Task: estimate the r²SCAN result for NiRu3Rh2 (space group P-1, #2).
Answer: Ni 3d projected DOS at the Fermi level (states/eV per Ni atom) 1.30, Ru 4d projected DOS at the Fermi level (states/eV per Ru atom) 1.00 and Rh 4d projected DOS at the Fermi level (states/eV per Rh atom) 0.98

Q: What does HSE06 give for YFe2Al2 (space group I4/mmm) (remark: doubtful: it relaxed to a cell whose proportions differ from the given one's by over 8%)?
A: The cell volume per atom is 18.3 A^3/atom.

Q: What does r²SCAN give for YRh3Si2 (space group Imma)?
A: The bulk modulus B is 188 GPa.

Task: estimate the r2SCAN+rVV10 result for P3N5 (phosphorus(V) nitride) (space group P-3, #147).
Answer: ρ 3.13 g cm⁻³ and E_coh per atom 4.59 eV/atom
Experiment gives P3N5 (α) a density of 2.77 g/cm³.